First-principles data

| Compound | Symmetry | Method | Result |
|---|---|---|---|
| Fe3O2F4 | #6 | r2SCAN+U | E_above_hull 40 meV atom⁻¹; density ρ 4.46 g/cc |
| Mg14CoVO16 | #123 | r2SCAN+U | E_above_hull 35 meV atom⁻¹; density ρ 3.91 g/cc |
| C15H8BrCl2FO | #7 | r2SCAN+rVV10 | E_above_hull 278 meV atom⁻¹; cohesion energy 5.18 eV atom⁻¹; density ρ 1.80 g/cc |
| KLi2UBr6 | #15 | r2SCAN+U | E_above_hull 55 meV atom⁻¹; density ρ 3.51 g/cc |
| C16H11Cl2NO4 | #2 | r2SCAN+rVV10 | E_above_hull 311 meV atom⁻¹; cohesion energy 5.15 eV atom⁻¹; density ρ 1.64 g/cc |
| Li2Mo3S4 | #1 | DFT-r2SCAN | E_above_hull 0.0 meV atom⁻¹; cohesion energy 4.62 eV atom⁻¹; density ρ 4.81 g/cc |
| RbIn2CrF6 | #58 | r2SCAN+U | E_above_hull 44 meV atom⁻¹; density ρ 4.26 g/cc |
| Sr5Mg3 | #123 | DFT-r2SCAN | E_above_hull 31 meV atom⁻¹; cohesion energy 1.79 eV atom⁻¹; density ρ 2.54 g/cc |
| C11H16ClN3O6S2 | P-1 | r2SCAN+rVV10 | E_above_hull 289 meV atom⁻¹; cohesion energy 4.47 eV atom⁻¹; density ρ 1.70 g/cc |
| RbSrBeBr5 | #15 | r2SCAN+rVV10 | E_above_hull 72 meV atom⁻¹; cohesion energy 3.56 eV atom⁻¹; density ρ 3.50 g/cc |
| CrN2 | P63/mmc | DFT-r2SCAN | E_above_hull 235 meV atom⁻¹; cohesion energy 4.70 eV atom⁻¹; density ρ 5.69 g/cc |
| Ag3VTe4 | Pmn21 | r2SCAN+rVV10 | E_above_hull 161 meV atom⁻¹; cohesion energy 3.15 eV atom⁻¹; density ρ 6.11 g/cc; energy of formation including the spin-orbit interaction -0.083 eV atom⁻¹ |